Calculated properties

compound; space group; theory; result
PuS₂I₂; C2/m, monoclinic; HSE06 hybrid DFT; calculated single-layer band gap 1.35 eV
Sn₂O₃ (tin sesquioxide); C2/m, monoclinic; r2SCAN+rVV10; "calculated single-layer band gap 2.38 eV; calculated lowest single-layer direct bandgap 2.41 eV; calculated energy gap of an isolated layer including spin–orbit effects 2.38 eV"